C₃₀H₁₈O₆ (P1̄, no. 2) / r2SCAN+rVV10 / C24 -0.1 GPa / C25 0.5 GPa / C26 -0.4 GPa / C34 3.7 GPa / C35 -0.8 GPa / C36 -1.6 GPa